Calculated properties

Crystal & Symmetry & Case & Theory & Longest Pb–X distance (X = first-shell neighbor) [Å] & ΔV/V [%] \\
\hline
orthorhombic Pb$_{4}$GaTaO$_{8}$ & Cmmm & external pressure of 4 GPa & r²SCAN & 2.764 & -2.666 \\